Formula; Symmetry; Method; Result
ZrMoN2; R-3m; MACE-MPA-0 (machine-learned potential); "cell volume V (hexagonal axes) 135.7 Å³; number of formula units Z 3"
HZn2PS5; P-1; SevenNet-0 (machine-learned potential); cell volume V (Z = 2) 375.2 Å³
Mn2Mo3O8; P63mc; PBE; "cell volume V 301.1 Å³; number of formula units Z 2"
AgZnSi; P-6m2; PBE; "cell volume V 153.8 Å³; number of atoms in the cell 9"